Simulation summary

SevenNet-l3i5 (machine-learned potential) gives Ir3Pt2Pd (space group P-1) a cell volume V of 90.32 Å³ and a number of formula units Z of 1.

r²SCAN predicts that Hf3TiCN3 (space group I4mm) has a volume of the unit cell of 182.2 Å³ and a number of formula units Z of 2.

PBEsol gives ZrOsIrAl (space group F-43m) a unit cell volume (Z = 4) of 246.9 Å³.

PET-MAD-S 1.6 (machine-learned potential) gives TiTaAl (space group P6₃/mmc) a volume of the unit cell (Z = 2) of 99.62 Å³.

r2SCAN+SOC gives La₂Ag₄ZnIn₃ (space group Amm2) a cell volume of 473.5 Å³, a number of atoms in the cell of 20 and a volume per atom of 23.68 Å³.

r²SCAN predicts that Al₂PSb (space group R3m) has a volume of the conventional unit cell (hexagonal axes) of 297.0 Å³ and a number of formula units Z of 3.

vdW-DF-cx predicts that V4Ta (space group R-3m) has a conventional cell volume (hexagonal axes) of 212.2 Å³ and a number of atoms in the cell of 15.

TM predicts that TaNbSi₂C₄ (space group P3m1) has a unit-cell volume (8 atoms) of 97.04 Å³.

r²SCAN gives LiCu3S2 (space group Ibam) a cell volume V (Z = 4) of 427.4 Å³ and a volume per atom of 17.81 Å³.

PBE+D3(BJ) gives Td-WSe2 (space group Pmn21) a cell volume of 244.3 Å³, a number of atoms in the cell of 12 and a volume per atom of 20.36 Å³.

MS0 gives Sc₂SSe₂ (space group Immm) a unit-cell volume of 237.5 Å³ and a number of atoms in the cell of 10.

PBEsol predicts that HfGeSi (space group C2/c) has a unit-cell volume of 197.5 Å³ and a number of atoms in the cell of 12.

r²SCAN predicts that Mg4CdHgSe6 (space group P1) has a unit-cell volume (12 atoms) of 325.7 Å³.

PBEsol predicts that Y₂Ga₂AlN₅ (space group I-4m2) has a cell volume of 271.1 Å³ and a number of atoms in the cell of 20.

r²SCAN predicts that InAl(BO₃)₂ (space group R-3) has a cell volume V (hexagonal axes) of 273.3 Å³ and a number of formula units Z of 3.

r²SCAN predicts that NaAg₃Zn₂Si₂Se₈ (space group P-4) has a volume of the unit cell of 391.7 Å³, a number of formula units Z of 1 and a volume per atom of 24.48 Å³.

r2SCAN+D3(BJ)-ATM predicts that rhombohedral perovskite potassium niobate has a cell volume (hexagonal axes) of 193.6 Å³, a number of atoms in the cell of 15 and a volume per atom of 12.91 Å³.

GFN1-xTB (tight binding) gives In₄P₃As (space group I2₁2₁2₁) a unit cell volume of 861.8 Å³ and a number of formula units Z of 4.

r2SCAN+U+rVV10 gives MnFeO₂(OH) (space group Cmc2₁) a cell volume of 477.1 Å³ and a number of atoms in the cell of 48.

LDA gives AlPb₂NbO₆ (space group Amm2) a cell volume of 236.5 Å³ and a number of formula units Z of 2.

r²SCAN predicts that PuOCl (space group P4/nmm) has a unit cell volume of 110.3 Å³ and a number of formula units Z of 2.

r2SCANh gives Li₅BaYHgSb₄ (space group P3m1) a unit cell volume of 291.0 Å³ and a number of formula units Z of 1.

r²SCAN predicts that Ca₃Mg₅S₈ (space group R-3m) has a unit cell volume (hexagonal axes, 48 atoms) of 938.4 Å³.

HSE06 gives AgVGe (space group P4/nmm) a volume of the conventional unit cell (Z = 2) of 98.71 Å³.